1. tetragonal CuO2Zn in P-4m2, no. 115, double counting: following, kelvin: 600: PBEsol+DMFT at 600 K, paramagnetic paramagnet's largest lasting local moment along one axis by DMFT 0.8 μB, largest instantaneous local moment along one axis by DMFT 0.94 μB
2. tetragonal Ca3Cu2F2O4 in I4/mmm, no. 139, double counting: following, kelvin: 600: PBEsol+DMFT at 600 K, paramagnetic paramagnet's largest lasting local moment along one axis by DMFT 0.3 μB, largest instantaneous local moment along one axis by DMFT 0.82 μB
3. trigonal Br6MnNaRu in P312, no. 149, double counting: following, kelvin: 600: PBEsol+DMFT at 600 K, paramagnetic paramagnet's largest lasting local moment along one axis by DMFT 4.8 μB, largest instantaneous local moment along one axis by DMFT 4.84 μB
4. tetragonal Cl5MnRb2 in P4/mmm, no. 123, double counting: following, kelvin: 600: PBEsol+DMFT at 600 K, paramagnetic paramagnet's largest lasting local moment along one axis by DMFT 4.1 μB
5. trigonal I6LiMnTi in P312, no. 149: PBEsol+DMFT at 600 K, paramagnetic paramagnet's largest lasting local moment along one axis by DMFT 4.8 μB
6. tetragonal lithium cobalt orthosilicate (Li2CoSiO4) in I-4, no. 82, double counting: following, kelvin: 600: PBEsol+DMFT at 600 K, paramagnetic paramagnet's largest lasting local moment along one axis by DMFT 2.9 μB, largest instantaneous local moment along one axis by DMFT 2.89 μB
7. tetragonal BeMnO4Si in I-4, no. 82, double counting: following, kelvin: 600: PBEsol+DMFT at 600 K, paramagnetic paramagnet's largest lasting local moment along one axis by DMFT 4.9 μB, largest instantaneous local moment along one axis by DMFT 4.88 μB